[DFT-r2SCAN] Sr2BiIrO6 (R-3): bulk modulus B_0 = 133 GPa
[DFT-r2SCAN] orthorhombic RuRh₅ (#65): bulk modulus B_0 = 291 GPa
[DFT-r2SCAN] cubic Co₂GeS₄ (#227): bulk modulus B_0 = 100 GPa
[r2SCAN+U] FeGaAlRhO6 (P3m1): bulk modulus B_0 = 219 GPa
[DFT-r2SCAN] monoclinic LiAc(CO₃)₂ (#15): bulk modulus B_0 = 91 GPa
[r2SCAN+U] triclinic In₂CrF₅ (#2): bulk modulus B_0 = 13 GPa
[r2SCAN+U] orthorhombic MgMnSnO₄ (#74): bulk modulus B_0 = 145 GPa
[DFT-r2SCAN] tetragonal La₂Pt₄AlSi₃ (#115): bulk modulus B_0 = 148 GPa
[r2SCAN+rVV10] monoclinic PdBi₂: bulk modulus B_0 = 66 GPa
[PET-OMat-S (machine-learned potential)] rhombohedral SrCoF₆ (#166): bulk modulus B_0 = 50 GPa
[DFT-r2SCAN] trigonal holmium oxysulfide (#164): bulk modulus B_0 = 134 GPa
[DFT-r2SCAN] orthorhombic CuBe₂B (#62): bulk modulus B_0 = 167 GPa
[r2SCAN+rVV10] orthorhombic TaNbSi₄ (#38): bulk modulus B_0 = 169 GPa
[r2SCAN+rVV10] Tl4Pb4Sn (I4/mmm): bulk modulus B_0 = 40 GPa
[DFT-r2SCAN] cubic ScZr₃N₄ (#221): bulk modulus B_0 = 254 GPa
[DFT-PBEsol] orthorhombic Ag₈InSn₃ (#44): bulk modulus B_0 = 91 GPa
[DFT-r2SCAN] Fe6BAs2 (P-62m): bulk modulus B_0 = 144 GPa
[DFT-r2SCAN] La2O2(CO3) (Cmcm): bulk modulus B_0 = 115 GPa
[r2SCAN+rVV10] δ-zinc dichloride: bulk modulus B_0 = 16 GPa; vs experimental value: ZnCl2 (distorted CdI2 type): bulk modulus 45 GPa (high-pressure form)
[DFT-r2SCAN] monoclinic Bi₂TeO₅ (#14): bulk modulus B_0 = 38 GPa
[DFT-r2SCAN] monoclinic Hf₂Cr₄Al₃C₃ (#15): bulk modulus B_0 = 151 GPa
[DFT-PBEsol] Ba6TiO8 (Fm-3m): bulk modulus B_0 = 85 GPa
[DFT-r2SCAN] hexagonal Rb₂PaTaO₆ (#194): bulk modulus B_0 = 132 GPa
[DFT-r2SCAN] tetragonal V₈Sn (#139): bulk modulus B_0 = 163 GPa
[DFT-r2SCAN] Y2NiIrGa4 (Amm2): bulk modulus B_0 = 106 GPa
[PET-OMAD-S (machine-learned potential)] Nb4Ta3Mo2 (P-3m1): bulk modulus B_0 = 178 GPa
[DFT-r2SCAN] Ag3NiPd6Se8 (P1): bulk modulus B_0 = 71 GPa
[DFT-r2SCAN] tetragonal Mg₂RhAu₄ (#139): bulk modulus B_0 = 121 GPa
[MACE-MPA-0+D3(BJ) (machine-learned potential)] monoclinic Sr₂PbSnO₆ (#14): bulk modulus B_0 = 131 GPa
[DFT-r2SCAN] hexagonal Ti₆Sb₂S (#189): bulk modulus B_0 = 131 GPa
[DFT-r2SCAN] orthorhombic NaCuO (#67): bulk modulus B_0 = 62 GPa
[DFT-r2SCAN] orthorhombic AcMg₄Ga₂ (#65): bulk modulus B_0 = 50 GPa